We ran r2SCAN meta-GGA on Cs1 Mg1 Nb1 O4 in F-43m and found that its formation energy from the elements is -2.75 eV/atom. We ran r2SCAN meta-GGA on As1 Se1 Zr1 in Immm and found that its mean Bader basin volume V_Bader of Zr is 13.5 Å^3, its mean Bader basin volume V_Bader of As is 23.5 Å^3 and its mean Bader basin volume V_Bader of Se is 24.9 Å^3. We ran r2SCAN meta-GGA on V2RuSi in F-43m and found that its bulk modulus B is 224 GPa. When Ca2 In3 Y1 in P4/mmm is calculated with r2SCAN meta-GGA, the abs. cross section per particle volume (small sphere in water, 400–700 nm) is 17 μm²/μm³ and the abs. cross section per particle volume (small sphere in water, 700–1350 nm) is 6.4 μm²/μm³. We ran r2SCAN+rVV10 on the (100) surface plane of Cs2ZnBr4 (caesium tetrabromozincate) in Pnma (outermost layer Br, subsurface Cs) and found that its change in distance of the outermost Br atoms from the slab midplane on relaxation is -0.10 Å. We ran r2SCAN+rVV10 on AlP (100) covered by CuMnAs (001) and found that its minimum distance across the interface d_min is 2.22 Å and its interface dipole potential is -0.249 eV. When C4H6CdO2S4 in C2/c is calculated with r2SCAN+rVV10, the elastic constant C46 is 2.1 GPa. When GdGeO in C2/m is calculated with SevenNet-l3i5 (machine-learned potential), the G_VRH is 43.97 GPa, the E_VRH is 114.3 GPa, the maximum zone-centre vibrational frequency of the computational cell is 433.7 cm-1, the Poisson's ratio (Hill) is 0.300, the longitudinal wave velocity of the polycrystalline aggregate is 4.550 km/s and the transverse wave speed cT in a polycrystalline solid is 2.433 km/s. We ran r2SCAN+rVV10 on Cs2 Na1 P2 Sc1 in Ibam and found that its average volume per atom is 30.7 Å³ per atom. We ran HSE06 hybrid DFT on an O atom occupying a P lattice site in P10 Si7 Sr1 in P1 (1a site at (0.55, 0.16, 0.91)) and found that its (+1/0) defect level above the top of the valence band is 1.34 eV and its (+1/0) defect level below the bottom of the conduction band is 0.02 eV. We ran r2SCAN+rVV10 on In2 Se1 Te1 in I4_1/amd and found that its mean Bader basin volume V_Bader of In is 22.0 Å^3, its mean Bader basin volume V_Bader of Te is 35.0 Å^3 and its mean Bader basin volume V_Bader of Se is 30.3 Å^3. We ran r2SCAN meta-GGA on Ba1 Cu1 F1 Se1 in P4/nmm and found that its electron effective mass is 0.43 m_e. We ran r2SCAN meta-GGA on diffusion of interstitial Mo in rutile germanium oxide in P4_2/mnm (q=+2, unpaired electrons: 2) and found that its [0 0 1] migration barrier is 1.86 eV and its upper bound on the 3D migration barrier is 2.32 eV. We ran r2SCAN meta-GGA on Cu3Zn2 in R-3m and found that its CIE L* is 85, its a* (CIELAB colour) is 7, its b* coordinate in CIELAB colour space is 5 and its chroma C* is 9. We ran r2SCAN0 on red bronze KMo3O9 in C2/m and found that its total magnetic moment per atom is 0.00 μB per atom. We ran r2SCAN meta-GGA on Hf1 La2 P4 Zr1 in P2/m and found that its N(EF) is 0.38 per eV per atom. We ran HSE06+SOC on electron transport in F6 Ga1 Y1 in Fm-3m and found that its maximum S²σ/τ at 300 K is 3.2 ×10¹⁰ W/(m K² s), its maximum S²σ/τ at 600 K is 9.0 ×10¹⁰ W/(m K² s) and its maximum S²σ/τ at 900 K is 16 ×10¹⁰ W/(m K² s). We ran DFT-LDA on CdMnSe2 in Pmm2 (remark: not the ground state; doubtful: it includes the strain energy of another functional's geometry) and found that its formation energy from the elements is -0.20 eV/atom. When MgZr3PdPt2In2 in Amm2 is calculated with r2SCAN meta-GGA, the magnitude of the Pd quadrupole coupling constant is 104 MHz, the maximum palladium nuclear quadrupole resonance (NQR) frequency is 31.1 MHz, the main component Vzz of the EFG tensor at In is 6.79 ×10²¹ V/m², the (Vxx − Vyy)/Vzz at the In site is 0.60, the magnitude of the In quadrupole coupling constant is 127 MHz and the maximum indium nuclear quadrupole resonance (NQR) frequency is 20.5 MHz. We ran r2SCAN meta-GGA on Cu2ZnO3 in P-3m1 and found that its theoretical density is 7.056 g/cm^3, its nearest-neighbor distance averaged over all atoms is 2.108 Å, its a-axis lattice constant is 2.992 Å, its cell parameter along the c axis is 7.301 Å and its mean bond length between the Cu site and its 6 nearest neighbours is 2.111 Å. When hexagonal moly disilicide is calculated with r2SCAN+SOC (remark: The undoped crystal's own electrons and holes change the coefficient by 10 μV/K or more up to 10¹⁹ per cm³ at 300 K, up to 10²⁰ at 600 K and up to 10²⁰ at 900 K, and the second set's often at heavier doping and lower temperature too. Those values hang on the gap, and on giving electrons and holes the same relaxation time. HSE06 gives these bands a gap of 0.54 eV), the thermoelectric power of the undoped crystal parallel to the a axis at 300 K is -52 uV/K, the thermoelectric power of the undoped crystal parallel to the a axis at 600 K is -30 uV/K, the thermoelectric power of the undoped crystal parallel to the a axis at 900 K is -10 uV/K, the thermoelectric power of the undoped crystal parallel to the c axis at 300 K is 46 uV/K, the thermoelectric power of the undoped crystal parallel to the c axis at 600 K is 69 uV/K and the thermoelectric power of the undoped crystal parallel to the c axis at 900 K is 111 uV/K. When a Te atom occupying a Hf site in amorphous HfSiO4 is calculated with HSE06 hybrid DFT (remark: this method missed its lab check; a learned potential made the glass), the std. dev. over sites, vertical level vs. VBM, +2 → +1 is 0.53 eV, the std. dev. over sites, vertical level vs. VBM, +1 → 0 is 0.34 eV and the std. dev. over sites, vertical level vs. VBM, -1 → 0 is 0.77 eV. When Ce1 Cl8 Rb1 Zn2 in R-3 is calculated with r2SCAN+U, the saturation magnetic polarisation Js is 0.034 T. When Ge3 La3 Ni1 in C2/m is calculated with r2SCAN meta-GGA, the N_5d(EF) of La in states/(eV·La atom) is 0.62, the N_4f(EF) of La in states/(eV·La atom) is 0.063, the N_3d(EF) of Ni in states/(eV·Ni atom) is 0.50, the N_4s(EF) of Ge in states/(eV·Ge atom) is 0.014 and the N_4p(EF) of Ge in states/(eV·Ge atom) is 0.23. We ran r2SCAN meta-GGA on the (111) surface plane of Hf3 N6 W1 in Ia-3 and found that its surface energy γ is 1.28 J m-2. We ran r2SCAN+U on O4 Si1 V2 in Pnma and found that its dE_g/dP is -1.2 meV/GPa, its theoretical derivative of the band gap with respect to ln V is 0.17 eV, its theoretical aV (lowest direct gap) is 0.26 eV, its logarithmic volume derivative of the magnetic moment is 0.15 and its modulus of hydrostatic compression is 140 GPa. We ran r2SCAN+D3(BJ)-ATM on ScPO3 in R3m and found that its average volume per atom is 14.0 Å³ per atom. When BaSiTeO6 in P312 is calculated with r2SCAN meta-GGA, the Froehlich coupling parameter of the electron polaron is 2.67, the stabilisation energy of the electron polaron is 152 meV, the polaron-renormalized electron effective mass is 0.98 m_e and the average LO phonon energy is 55 meV. We ran r2SCAN meta-GGA on Cd1 O4 P1 Rb1 in P2_1/m and found that its theoretical direct gap Eg^dir is 3.83 eV. When O9 Ti3 Y2 in Pnma is calculated with r2SCAN meta-GGA, the theoretical density is 4.71 g/cm^3, the E_hull (compound itself excluded from the hull) is 52 meV/atom and the cohesive energy is 6.95 eV/atom. When Ba2 Bi1 Nd1 O6 in C2/m is calculated with r2SCAN meta-GGA, the elastic constant C46 is -11.1 GPa. When Ag4 Ca2 La1 Sr1 in R-3m is calculated with r2SCAN meta-GGA, the 450 nm reflectance is 50 %, the 550 nm reflectance is 45 %, the 633 nm reflectance is 41 % and the 650 nm reflectance is 38 %.